First-principles data

1. NbRhPb in F-43m, No. 216: WC cell volume V (Z = 4) 240.8 Å³, volume per atom 20.07 Å³
2. wurtzite AlN in P63mc: MEAM (force field) cell volume V 41.76 Å³, number of atoms in the cell 4
3. Sc3Zr4N8 in C2/m, No. 12: DFT (r2SCAN) cell volume V (Z = 2) 372.6 Å³, volume per atom 12.42 Å³
4. K3GdSc2O6 in C2/m, No. 12: DFT (r2SCAN) cell volume V 351.1 Å³, number of atoms in the cell 24, volume per atom 14.63 Å³
5. MgPt2In in P4/mmm, No. 123: DFT (LDA) cell volume V (Z = 1) 64.84 Å³
6. Ag5BiF8 in C2/m: SevenNet-0 (machine-learned potential) cell volume V (Z = 2) 493.6 Å³
7. SrMg6Al2 in P4/mmm: DFT (r2SCAN) cell volume V (Z = 1) 218.4 Å³, volume per atom 24.26 Å³
8. alpha-Ge3N4: DFT (LDA) cell volume V (Z = 4) 335.4 Å³
9. WOCl3 in P-42_1m, No. 113: r²SCAN+U+rVV10 cell volume V (Z = 4) 444.0 Å³
10. Na2B7C2N4H3 in Pm, No. 6: hybrid DFT (HSE06) cell volume V (18 atoms) 176.9 Å³
11. MgCd3Te4 in P3m1, No. 156: PBE+D3 cell volume V 273.2 Å³, number of formula units Z 1
12. Ag8Mg3PdGa4F28 in P1, No. 1: DFT (r2SCAN) cell volume V 576.4 Å³, number of atoms in the cell 44